- lithium barium sulfide Li2BaS2 [No. 139]: r2SCAN+rVV10 total spin moment 0.00 μB/formula unit
- La-Pt-Be compound LaPt3Be2 [No. 191]: r2SCAN total magnetic moment 0.00 μB/formula unit
- SrLaMgSbO6 [No. 4]: HSE06 magnetic moment 0.00 μB/formula unit
- copper nickel oxide CuNiO2 [No. 12]: HSE06 (remark: other calculations of this phase find no net moment) total magnetic moment 1.0 μB per formula unit
- Hf-Ti-Ni compound HfTi4Ni15 [No. 83]: r2SCAN magnetic moment 0.00 μB/formula unit
- strontium cadmium germanide Sr4CdGe3 [No. 25]: r2SCAN magnetic moment per formula unit 0.25 μB
- Fe-Mn-Pd compound Fe4MnPd3 [No. 123]: HSE06 (remark: another spin order may be lower) magnetic moment 17.62 μB/formula unit
- yttrium aluminum germanide Y10AlGe5 [No. 38]: r2SCAN magnetic moment 0.00 μB/formula unit
- VRh2Al2 [P4mm]: r2SCAN total spin moment 0.00 μB/formula unit
- Cu4HfS4 [P-43m]: r2SCAN net magnetic moment 0.00 μB/formula unit
- perovskite-type RbNbO3 [No. 38]: r2SCAN net moment 0.00 μB/formula unit
- Os2NbGa [Fm-3m]: r2SCAN total magnetic moment per formula unit 0.00 μB
- Nb2CuC MAX phase: PBEsol magnetic moment per formula unit 0.00 μB
- cerium yttrium nitride Ce3Y5N8 [No. 166]: r2SCAN net moment 1.82 μB/formula unit
- Mg-Y-Ni compound MgY2Ni9 [No. 160]: PBEsol total magnetic moment 1.55 μB per formula unit
- Cu2TeS [P-4m2]: r2SCAN magnetic moment 0.00 μB/formula unit